## glassy In₂O₃–SnO₂–Ga₂O₃–GeO₂ (33.6 mol% In₂O₃, 35.8 mol% SnO₂, 15.7 mol% Ga₂O₃, 14.9 mol% GeO₂)
r²SCAN with HSE06's shift results
remark: a learned potential made the glass
n(633 nm): 2.039

## glassy ZnO-SnO₂ (molar ratio 72:28)
r²SCAN with HSE06's shift results
remark: a learned potential made the glass
n(633 nm): 2.066

## glassy In₂O₃–Al₂O₃–SnO₂–Ga₂O₃ (32.5 mol% In₂O₃, 24.8 mol% Al₂O₃, 29.1 mol% SnO₂, 13.7 mol% Ga₂O₃)
r²SCAN with HSE06's shift results
remark: a learned potential made the glass
n(633 nm): 1.959

## glassy B₄₉C₂₃H₂₈ (density 1.775 g/cm³)
r²SCAN with HSE06's shift results
remark: a learned potential made the glass; this method failed a lab check: refractive index
n(633 nm): 2.712